{"compound": "Hg3BeS4", "space_group": "I-42m", "method": "DFT-r2SCAN", "net magnetization [μB per atom]": 0.00}
{"compound": "PuOsB4", "space_group": "Cmmm", "method": "DFT-r2SCAN", "net magnetization [μB per atom]": 0.00}
{"compound": "Li6SrHf2Zr2N8", "space_group": "R-3m", "method": "DFT-r2SCAN", "net magnetization [μB per atom]": 0.00}
{"compound": "Mn2Ni3Ga", "space_group": "P-3m1", "method": "DFT-r2SCAN", "net magnetization [μB per atom]": 1.61}
{"compound": "Ni3Ge2", "space_group": "P-6m2", "method": "DFT-PBEsol", "net magnetization [μB per atom]": 0.00}
{"compound": "Zr9C4O2", "space_group": "P-3c1", "method": "DFT-r2SCAN", "net magnetization [μB per atom]": 0.06}
{"compound": "EuPtSn", "space_group": "Pnma", "method": "DFT-r2SCAN", "net magnetization [μB per atom]": 0.00}
{"compound": "MnFe2SiGe", "space_group": "Pm", "method": "DFT-PBEsol", "net magnetization [μB per atom]": 0.94}